At the r2SCAN+U level, Cu₃Cr(PO₄)₄ in No. 6 shows a site-resolved magnetic moment (Cr) of 1.89 μ_B. At the r2SCAN+rVV10 level, KCa₂PuBr₈ in No. 10 shows a site-resolved magnetic moment (Pu) of 4.79 μ_B. According to r2SCAN+U, Ag₂CuF₄ in No. 65 has a site-resolved magnetic moment (Cu) of 0.76 μ_B. At the r2SCAN+U+rVV10 level, Cs₂MnVBr₆ in No. 225 shows a site-resolved magnetic moment (Mn) of 4.55 μ_B and a site-resolved magnetic moment (V) of 2.65 μ_B. According to r2SCAN+rVV10, Ba2MnInTe5 in Cmc21 has a site-resolved magnetic moment (Mn) of 4.23 μ_B. According to r²SCAN, Tl₂ReF₇ in No. 15 has a site-resolved magnetic moment (Re) of 0.97 μ_B. According to r2SCAN+U, CaCd₂NpO₆ in No. 146 has a site-resolved magnetic moment (Np) of 1.08 μ_B. According to r²SCAN, Ag3CrO6 in Cmc21 has a site-resolved magnetic moment (Cr) of -0.05 μ_B. According to r²SCAN, MnNi₄ in No. 87 has a site-resolved magnetic moment (Mn) of 3.56 μ_B and a site-resolved magnetic moment (Ni) of 0.78 μ_B. Measurements on Ni0.8Mn0.2 (alloy) find an ordered moment of 0.98 μB (for Mn, 96 K, in 20 kOe field, neutron diffuse scattering) and an ordered moment of 0.292 μB (for Ni, 96 K, in 20 kOe field, neutron diffuse scattering).